r2SCAN with spin–orbit coupling gives PtSe2 [R-3m] (remark: The undoped crystal's own electrons and holes change the coefficient by 10 μV/K or more up to 10¹⁹ per cm³ at 600 K and up to 10²⁰ at 900 K, and the second set's often at heavier doping and lower temperature too. Those values, of which some even have their sign reversed, hang on the gap, and on giving electrons and holes the same relaxation time. r2SCAN usually makes a gap too narrow. HSE06 gives these bands a gap of 0.76 eV) an intrinsic S at 300 K of -388 μV/K, an intrinsic S at 600 K of -244 μV/K and an intrinsic S at 900 K of -191 μV/K.
HSE06 gives Y10Si3Se7 [C2/m] a computed Eg of 0.00 eV.
r²SCAN gives Ti5Ga3 [I4/mcm] a shear modulus of elasticity of 62 GPa and a modulus of elasticity in tension of 159 GPa.
r²SCAN predicts that Hf2ZrIn [I4/mmm] has a first-neighbor distance r(Hf–Hf) of 3.06 angstrom and a minimum Zr–In interatomic distance of 3.06 angstrom.
r2SCAN+rVV10 predicts that TlI2Br6 [C2/c] has a DOS at EF with SOC of 0.33 per eV per atom.
r²SCAN gives ZrB [Pnma] a 4d-projected electron count per Zr site in the occupied bands of 2.9, a DOS-weighted average of E − EF over occupied Zr 4d states of -1.87 eV, a 2p-projected electron count per B site in the occupied bands of 2.5 and a DOS-weighted average of E − EF over occupied B 2p states of -2.92 eV.
r2SCAN+U predicts that RaMn3(PO4)3 [Imma] has an energy above the convex hull of 0.0 meV/atom, a mass per unit volume of 4.50 g/cm^3 and a ΔEf with SOC of -2.593 eV atom⁻¹.
r2SCAN+rVV10 gives a film of Pmn2_1 Ag3PSe4(010) on P6_3mc CdS(10-10) an interfacial work of separation of 0.69 J/m², a minimum atom–atom distance between film and substrate of 2.49 angstrom and an interfacial dipole energy of -0.44 eV.
r²SCAN gives SrLaRh2N2 [P-4m2] a magnitude of e²qQ/h at the La site of 28.4 MHz, a highest La NQR frequency of 6.08 MHz, a principal EFG component Vzz at the Rh site of -14.4 ×10²¹ V/m², an EFG asymmetry parameter η at the Rh site of 0.08, a principal EFG component Vzz at the N site of -3.26 ×10²¹ V/m² and an EFG asymmetry parameter η at the N site of 0.12.
r²SCAN gives CsVOF4 [Pnma] a hole effective mass along [100] of 7.2 m₀ and a hole effective mass along the b axis of 18 m₀.
r2SCAN+rVV10 and r2SCAN gives AsTeS2 [P1] a vibrational frequency with the highest IR intensity of 315 cm⁻¹, a band strength A of the most intense IR absorption of 230 km/mol, a total IR intensity of 606 km/mol and a maximum polar-mode LO frequency ωLO of 376 cm⁻¹.
r²SCAN predicts that LaRh3Bi [Imma] has a ΔHf of -0.43 eV atom⁻¹.
r²SCAN gives CaSi2B2O8 [P-1] an rms displacement of Ca along the a axis at 298 K of 0.073 angstrom, an RMS atomic displacement (Ca, b axis, 298 K) of 0.074 angstrom, a 298 K rms displacement ⟨u_c²⟩^(1/2) of calcium atoms of 0.131 angstrom, an rms displacement of Si along the a axis at 298 K of 0.055 angstrom, an RMS atomic displacement (Si, b axis, 298 K) of 0.057 angstrom and a 298 K rms displacement ⟨u_c²⟩^(1/2) of silicon atoms of 0.052 angstrom.
r²SCAN predicts that BaSiO3 [P2_12_12_1] has a vibrational frequency with the highest IR intensity of 991 cm⁻¹, a band strength A of the most intense IR absorption of 676 km/mol, a total IR intensity of 3131 km/mol and a maximum polar-mode LO frequency ωLO of 1080 cm⁻¹.
r²SCAN gives TaNbPdPt [P4mm] an average atomic basin volume of tantalum from Bader analysis of 15.0 Å3, an average atomic basin volume of niobium from Bader analysis of 14.9 Å3, an average atomic basin volume of palladium from Bader analysis of 17.1 Å3 and an average atomic basin volume of platinum from Bader analysis of 19.6 Å3.
r²SCAN predicts that Zr3Co [I-42m] has a principal EFG component Vzz at the Co site of 4.61 ×10²¹ V/m², an EFG asymmetry parameter η at the Co site of 0.93, a magnitude of e²qQ/h at the Co site of 46.8 MHz and a highest Co NQR frequency of 9.08 MHz.
r²SCAN gives Ni8PtGe2 [Immm] a principal EFG component Vzz at the Ge site of -3.01 ×10²¹ V/m², an EFG asymmetry parameter η at the Ge site of 0.27, a magnitude of e²qQ/h at the Ge site of 14.2 MHz and a highest Ge NQR frequency of 2.36 MHz.
r2SCAN+rVV10 gives Ca3La3YS8 [R-3m] an average imaginary part of the interband relative permittivity (800–2500 nm) of 1.7.
r2SCAN+rVV10 gives ScAlTe3 [Cmc2_1] a net spin moment of 0.00 μB per atom.
r²SCAN gives Ru2ZnSb [Fm-3m] an ωp of 6.15 eV, a √⟨v_F²⟩ of 8.50 ×10⁵ m/s and a bulk resistivity × electron mean free path of 11.2 ×10⁻¹⁶ Ω m².
r²SCAN gives Mg2Pd3Sn2 [R3m] a minimum Mg–Pd interatomic distance of 2.69 angstrom and a minimum Pd–Sn interatomic distance of 2.72 angstrom.
r²SCAN gives Mn2BiS [C2/m] a mean atomic volume of 20.7 Å³ per atom.
HSE06 gives the (11-20) surface of Sc3AlO6 [R-3] (ending in half a plane of Sc over O, from the bulk band edges) a surface electron affinity χ of -1.16 eV.
r2SCAN with HSE06 band edges gives the point defect Be_B in Bi3(TeO6)(BO3) [P6_3] (at the chemical potential limit most favorable to the defect) (remark: further charges may be stable) a charge-state +1 formation energy (EF at the VB maximum) of 1.24 eV and a charge-state -1 formation energy (EF at the VB maximum) of 2.55 eV.